First-principles data

r2SCAN predicts that tetragonal SrLa2YCo [P4/mmm, #123] has a states at the Fermi level of 0.91 per eV per atom.
r²SCAN+rVV10 predicts that the (100) surface of RbPaO3 [Pm-3m] (remark: may be polar) has a surface energy of 1.5 J/m2.
r²SCAN+rVV10 predicts that orthorhombic BaMg2Se3 [Immm, #71] has a quadrupole coupling size (Mg) of 2.50 MHz and a highest NQR line (Mg) of 0.750 MHz.
r²SCAN+rVV10 predicts that a film of TiAl(101) on SrPo(100) (remark: this method failed a lab check: work of separation) has a work of separation of 1.06 J/m².